crystal; space group; functional; valence-band separation E_v1 − E_v2 [eV]
cubic rubidium sodium calcium chloride RbNa3Ca4Cl12; Im-3; r2SCAN+rVV10; 0.00
orthorhombic potassium zinc scandium fluoride KZnScF6; Imma; r2SCAN; 0.63
RbAgZrSe2S; P21/m; r2SCAN+rVV10; 0.53
triclinic C8H12I2N4Se2; P-1; r2SCAN+rVV10; 0.04
triclinic C12H14N2O3S; P-1; r2SCAN+rVV10; 0.19
monoclinic Cs-Rb-Hg-Sn compound Cs3RbHg2Sn2; Pm; r2SCAN; 0.50
tetragonal KPdPS4; P42/mnm; r2SCAN+rVV10; 0.00
hexagonal Mg3BN3; P63/m; r2SCAN; 0.09
rhombohedral Na3Ga(SO4)3; R-3; r2SCAN; 0.00
cubic barium tin sulfide Ba3SnS4; Pm-3m; r2SCAN+rVV10; 1.49
CsTlCaCl6; P312; r2SCAN+rVV10; 0.00
trigonal lithium thallium mercury fluoride LiTlHgF6; P-31c; r2SCAN; 0.00
monoclinic SrMgGe2O6; C2/c; r2SCAN; 0.07
triclinic C13H12N2O3; P-1; r2SCAN+rVV10; 0.25
LaYO2I2; P4mm; r2SCAN+rVV10; 0.00
rhombohedral CdAt2; R-3m; r2SCAN+rVV10; 0.00